DFT results

RbNaEuNbO5 in P4/nmm, no. 129
functional: the free ion's multiplets
free f ion's effective moment at 300 K: 3.1 μB

LaMnCoGe in R3m, no. 160
functional: PW91
remark: doubtful: it includes the strain energy of another functional's geometry
energy of mixing from LaCo2Ge and LaMn2Ge in the R-3m structure: -1.674 meV/atom